r²SCAN run on Nb2W3Mo3 [Immm] finished: C11 = 410 GPa, C12 = 220 GPa, C13 = 161 GPa, C22 = 415 GPa, C23 = 163 GPa, C33 = 460 GPa
r2SCAN+U run on AmAl2CeO6 [Imm2] finished: absolute value of the spin moment μ_S at the Ce site (SOC included) = 0.89 μ_B, absolute value of the spin moment μ_S at the Am site (SOC included) = 5.39 μ_B, total spin magnetic moment with spin-orbit coupling = 6.84 μB per formula unit
r2SCAN+rVV10 run on CuOF2 [C2/m] finished: n(Cu 3d) per atom summed over filled states = 9.1, occupied Cu 3d band center relative to the valence band maximum = -2.18 eV, n(O 2p) per atom summed over filled states = 3.7, occupied O 2p band center relative to the valence band maximum = -4.73 eV, n(F 2p) per atom summed over filled states = 5.7, occupied F 2p band center relative to the valence band maximum = -4.48 eV
HSE06 run on AlCdAgTe3 [C2221] finished: E_f = -0.5 eV per atom